Calculated properties

Within r2SCAN, a rutile ruthenium dioxide(110) slab (terminated by O over Ru2O2) is found to have an E_surf of 1.25 J/m². Free carriers (electrons) in Sr2ZnPN (P21/m, No. 11) was studied in r²SCAN+SOC (remark: The undoped crystal's own electrons and holes change the coefficient by 10 μV/K or more up to 10¹⁸ per cm³ at 900 K, and the second set's often at heavier doping and lower temperature too. Those values hang on the gap, and on giving electrons and holes the same relaxation time. r2SCAN usually makes a gap too narrow. HSE06 gives these bands a gap of 1.69 eV), where its S (600 K, doping 1e+18 cm⁻³) equals -674 μV/K, its S (600 K, doping 1e+19 cm⁻³) equals -476 μV/K, its S (600 K, doping 1e+20 cm⁻³) equals -280 μV/K and its S (600 K, doping 1e+21 cm⁻³) equals -102 μV/K. Within r²SCAN+U, CaMnF6 (R-3, No. 148) is found to have an E_hull of 0.0 meV per atom and a ρ of 3.13 g/cm^3. Experiment gives it a density of 3.07 g/cm³ (LiSbF6 type, powder, X-ray density). Cs2TiI5Br (I4mm, No. 107) was studied in r²SCAN+rVV10, where its ΔEf equals -1.40 eV atom⁻¹. Within r2SCAN, Mg6Rh5Cu (Immm) is found to have a width of the energy range where the principal components of Re ε differ in sign of 0.00 eV and a mean ε2 over 800–2500 nm (interband only, no Drude term) of 28. LuNi2Si2 (I4/mmm, No. 139) was studied in r2SCAN, where its Ni quadrupolar coupling magnitude equals 1.05 MHz, its highest NQR transition frequency for Ni equals 0.523 MHz, its electric field gradient Vzz at Si equals 1.63 ×10²¹ V/m² and its EFG asymmetry (Si) equals 0.00. KHF2 (potassium bifluoride) (R-3m, No. 166) was studied in r2SCAN, where its ΔEf equals -2.41 eV atom⁻¹. Experiment gives KHF2 (I4/mcm) a formation enthalpy of -928.4 kJ/mol, or -2.406 eV/atom (298 K). Within r²SCAN+rVV10, RbPa2Br8 (P-1, No. 2) is found to have a magnetization of 0.090 T. Within r2SCAN, Y2Ir2AlGa2 (Cm, No. 8) is found to have a ΔEf of -0.89 eV atom⁻¹. VSiO(PO4)2 (P4/ncc, No. 130) was studied in r²SCAN+U, where its bulk modulus equals 36 GPa. MgTl2Se4 (P-42m, No. 111) was studied in r²SCAN-L, where its mean atomic volume equals 29.9 Å3/atom. ordered Mg0.5Zn0.5Ag (I-4m2, No. 119) was studied in r2SCAN, where its number of electrons in occupied 4d states per Ag atom equals 9.9, its centroid of the occupied Ag 4d PDOS (EF = 0) equals -5.34 eV, its number of electrons in occupied 3d states per Zn atom equals 10 and its centroid of the occupied Zn 3d PDOS (EF = 0) equals -7.68 eV.